Ti2CSb in R-3m, No. 166 / vdW-DF-cx / calculated VBM–CBM gap 0.00 eV
Hf4ZrSe8Te2 in Cm, No. 8, atomically thin sheet, 2 layers thick / HSE03 / calculated VBM–CBM gap 0.30 eV
CuBeGaSe3 in Cm / HSE06 hybrid DFT / calculated VBM–CBM gap 1.79 eV
C16H12BrFO2S in P-1, No. 2 / HSE06 hybrid DFT / calculated VBM–CBM gap 4.41 eV
silver copper palladium fluoride (AgCu2PdF8) in C2/m, No. 12 / HSE06 hybrid DFT / calculated VBM–CBM gap 0.37 eV
Pt2InS3 in P-3m1 / HSE06 hybrid DFT / calculated VBM–CBM gap 0.00 eV
Ca2FeAlPO3 in P4/nmm, No. 129 / HSE06 hybrid DFT / calculated VBM–CBM gap 0.68 eV
HfZrO4 in Pc / HSE06 hybrid DFT / calculated VBM–CBM gap 5.47 eV
magnesium chromium nitride (Mg3CrN4) in Pmn21, No. 31 / HSE06 hybrid DFT / calculated VBM–CBM gap 2.91 eV
zinc nickel oxide (Zn2Ni3O8) in C2/m, No. 12 / GW (G0W0 from r2SCAN) / calculated VBM–CBM gap 1.83 eV
Bi3SbS2Te4 in R3m, No. 160, (0001) plane strained biaxially by -1.2% / HSE06+D3 / calculated VBM–CBM gap 1.15 eV
intermetallic PdPtZn in Cm, No. 8 / r2SCAN meta-GGA / calculated VBM–CBM gap 0.00 eV
RbDy2CuSeS3 in Cmcm, No. 63 / HSE06 hybrid DFT (remark: 4f levels left out) / calculated VBM–CBM gap 1.72 eV
magnesium mercury beryllium fluoride (Mg3Hg2Be5F20) in Fddd, No. 70 / HSE06 hybrid DFT / calculated VBM–CBM gap 6.18 eV
sodium americium sulfide (NaAm2S3) in Immm, No. 71 / HSE06 hybrid DFT / calculated VBM–CBM gap 0.00 eV
delafossite CuAlO2 in R-3m, No. 166 / DD-RSH-CAM / calculated VBM–CBM gap 4.24 eV